PdH (Fm-3m) by HSEsol → C33 246 GPa, C44 73.2 GPa, C66 73.2 GPa
BAl4As4Sb (I-4m2, no. 119) by DFT-PBEsol → C33 125.1 GPa, C44 48.34 GPa, Poisson's ratio (Voigt–Reuss–Hill average) 0.269, Vickers hardness (empirical model) 6.113 GPa, longitudinal sound velocity vl (polycrystalline) 5.609 km/s, polycrystalline transverse sound velocity 3.152 km/s
BaSrSbCl (R3m, no. 160) by DFT (r2SCAN) → C33 24.54 GPa, C44 13.28 GPa, Poisson's ratio (Voigt–Reuss–Hill average) 0.299, longitudinal sound velocity vl (polycrystalline) 2.975 km/s, polycrystalline transverse sound velocity 1.592 km/s, Debye temperature derived from elastic moduli 158.0 K
CsCl-type TlBr (Pm-3m, no. 221) by revTPSS → C33 40.4 GPa, C44 11.2 GPa, C66 11.2 GPa [measured: C44 7.56 GPa (cubic, single crystal, 293 K)]
Y3Pd2Cu (P4/mmm) by DFT-PBEsol → C33 143.3 GPa, C44 35.05 GPa, direction-averaged ωp 4.717 eV, intraband plasma energy for polarisation parallel to the basal plane 5.092 eV, intraband plasma frequency ωp (E ∥ c) 3.859 eV, ρ × λ (directional average) 12.42 10⁻¹⁶ Ω m²
bcc Nb by revPBE → C33 238 GPa, C44 16.8 GPa, C66 16.8 GPa [measured: C44 29 GPa (bcc)]
matlockite-type PbBrF by DFT (r2SCAN) → C33 32.9 GPa, C44 19.8 GPa, C66 29.2 GPa
ScAuAl (P-62m, no. 189) by DFT-PBEsol → C33 130.6 GPa, C44 84.63 GPa, Poisson's ratio (Voigt–Reuss–Hill average) 0.285, longitudinal sound velocity vl (polycrystalline) 4.865 km/s, polycrystalline transverse sound velocity 2.669 km/s, Debye temperature derived from elastic moduli 337.8 K
hcp Zr by rVV10 → C33 168 GPa, C44 26.9 GPa, C66 40.7 GPa [measured: C33 165 GPa (hexagonal, single crystal, 298 K), C44 32.14 GPa (α (hcp), single crystal, 298 K, adiabatic), C66 35.5 GPa (hexagonal, single crystal, 298 K)]
hexagonal GaN by r2SCAN+D4 → C33 408 GPa, C44 98.6 GPa, C66 116 GPa [measured: C33 398 GPa (wurtzite, single crystal, bulk), C44 105 GPa (298 K), C66 118 GPa (wurtzite, single crystal, GaN substrate)]